Computed values

## ScInO3 in Pmn21
HSE06 results
mean atomic volume: 11.1 Å³/atom

## SnS0.75Te0.25 in #62, random alloy
r²SCAN+rVV10 results
mean atomic volume: 26.8 Å³/atom

## CsMnCrF6 in #149
r²SCAN+U results
mean atomic volume: 18.5 Å³/atom

## TaCoSi in #216
LDA results
mean atomic volume: 14.2 Å³/atom

## FrNb3O8 in #63
r2SCAN results
mean atomic volume: 16.7 Å³/atom

## Hf2Zr3NbN6 in #189
SevenNet-l3i5 (machine-learned potential) results
mean atomic volume: 11.8 Å³/atom

## Ag2InCl5 in Cm
r²SCAN+rVV10 results
mean atomic volume: 25.7 Å³/atom

## LaPtAgAl2 in P4/nmm
r2SCAN results
mean atomic volume: 20.4 Å³/atom

## CsInGe2Br6 in #146
r²SCAN+rVV10 results
mean atomic volume: 34.2 Å³/atom

## CsKLi2Te2 in #164
r2SCAN results
mean atomic volume: 33.6 Å³/atom

## ZnS0.933O0.067 in #186, random alloy
r2SCAN results
mean atomic volume: 19.0 Å³/atom

## C13H12ClNO3S in #2
r²SCAN+rVV10 results
mean atomic volume: 10.3 Å³/atom